First-principles data

YCu4Si2 in Cmmm by DFT-r2SCAN → electrical resistivity of a square nanowire 8 nm wide at 300 K (r2SCAN, with any SOC correction) 16.9 μΩ cm, electron transport relaxation time τ_tr at 300 K (Drude model, r2SCAN, incl. any SOC correction) 15.0 fs, electrical resistivity due to phonon scattering at 77 K in the Ziman approximation, using r2SCAN with any correction for spin-orbit interaction 1.32 μΩ cm, bare plasma frequency from the r2SCAN functional, after any correction for spin-orbit effects 6.12 eV, d ln ρ_e-ph/dT at T = 300 K (r2SCAN, SOC-corrected where applicable) 0.374 % per K, maximum-to-minimum directional resistivity ratio 1.35
Ti4C3N in R-3m by DFT-r2SCAN → electrical resistivity of a square nanowire 8 nm wide at 300 K (r2SCAN, with any SOC correction) 30.3 μΩ cm, electron transport relaxation time τ_tr at 300 K (Drude model, r2SCAN, incl. any SOC correction) 18.1 fs, electrical resistivity due to phonon scattering at 77 K in the Ziman approximation, using r2SCAN with any correction for spin-orbit interaction 0.58 μΩ cm, bare plasma frequency from the r2SCAN functional, after any correction for spin-orbit effects 4.42 eV, d ln ρ_e-ph/dT at T = 300 K (r2SCAN, SOC-corrected where applicable) 0.522 % per K, resistivity anisotropy ρ_max/ρ_min (r2SCAN, with any spin-orbit correction) 1.67